First-principles data

crystal  space group  method  result
Fe2CoPd  P4/mmm  EAM (force field)  volume of the unit cell (Z = 1) 49.49 Å³; volume per atom 12.37 Å³
AgAl₄NiPt₂  #38  PBE  unit-cell volume 232.4 Å³; number of formula units Z 2
TmMgSn  I4/mmm  r2SCAN  volume of the unit cell (Z = 4) 296.2 Å³
Be₃Cu₂O₄  #166  r²SCAN+U  volume of the conventional unit cell (hexagonal axes, Z = 6) 476.3 Å³
F₆GdK₂Na  #225  r2SCAN  unit cell volume (40 atoms) 684.8 Å³
SSe₃W₂  #12  PBE+D3(BJ)  unit-cell volume 462.2 Å³; number of formula units Z 4
AsCuGa₂S₂  #119  r2SCAN  conventional cell volume 239.6 Å³; number of atoms in the cell 12
AuRhTi  #15  r²SCAN+SOC  unit cell volume 186.0 Å³; number of formula units Z 4; volume per atom 15.50 Å³
hcp Zn  P63/mmc  r2SCAN  cell volume V (2 atoms) 29.28 Å³
Ca₃GeO  #74  CAM-B3LYP  volume of the conventional unit cell 417.3 Å³; number of formula units Z 4
Ge₃Si₂Sn  #8  r2SCAN  volume of the conventional unit cell 282.9 Å³; number of formula units Z 2
InPo₂Y  #166  PET-MAD-S 1.6 (machine-learned potential)  unit cell volume (hexagonal axes) 438.4 Å³; number of atoms in the cell 12; volume per atom 36.53 Å³
CaPt₂Sc  #38  HSE06  unit cell volume 165.1 Å³; number of atoms in the cell 8
PbFeO2  P4/mmm  PET-OMat-S (machine-learned potential)  unit cell volume 59.88 Å³; number of atoms in the cell 4
spinel CaS₄Y₂  -  r2SCAN  unit cell volume (Z = 8) 1514 Å³
Ni₂RuTa  #123  r2SCAN  volume of the conventional unit cell 51.48 Å³; number of formula units Z 1; volume per atom 12.87 Å³